Simulation summary

We ran DFT-PBE on BaCu2As2 (I4/mmm) and found that its magnetic moment is 0.00 μB per atom.
We ran DFT-r2SCAN on tetragonal LaAu2Ge2 (No. 139) and found that its magnetic moment is 0.00 μB per atom.
We ran DFT-r2SCAN on monoclinic strontium metavanadate (No. 9) and found that its magnetic moment is 0.00 μB per atom.
We ran r²SCAN+rVV10 on triclinic LiMnH2F6 (No. 1) and found that its magnetic moment is 0.00 μB per atom.
When tetragonal AlRuO4 (No. 109) is calculated with DFT-HSE06, the magnetic moment is 0.00 μB per atom.
We ran r²SCAN+rVV10 on orthorhombic CaMgCu (No. 62) and found that its magnetic moment is 0.00 μB per atom.
We ran DFT-HSE06 on orthorhombic TiVO4 (No. 19) and found that its magnetic moment is 0.17 μB per atom.
We ran r²SCAN+U on monoclinic Mn4O5 (No. 11) and found that its magnetic moment is 0.89 μB per atom.
When rhombohedral NiCuAl2Si2 (No. 166) is calculated with DFT-r2SCAN, the magnetic moment is 0.00 μB per atom.
We ran DFT-r2SCAN on tetragonal K2Cd2SnP (No. 129) and found that its magnetic moment is 0.00 μB per atom.
We ran r²SCAN+U on tetragonal SrFeO2F (No. 123) and found that its magnetic moment is 0.00 μB per atom.
When hexagonal lanthanum chloride (No. 176) is calculated with r²SCAN+rVV10, the magnetic moment is 0.00 μB per atom.
When rhombohedral Na3Cu3P2 (No. 166) is calculated with DFT-PBEsol, the magnetic moment is 0.00 μB per atom.
When Pb2P2Se6 (P21/c) is calculated with HSE06+D3, the magnetic moment is 0.00 μB per atom.
When CdI2-type magnesium iodide is calculated with r²SCAN+rVV10, the magnetic moment is 0.00 μB per atom.
We ran DFT-PBEsol on orthorhombic Fe3Pt4Ni5 (No. 47) (+1.2% uniaxial strain parallel to [001]) and found that its magnetic moment is 1.13 μB per atom.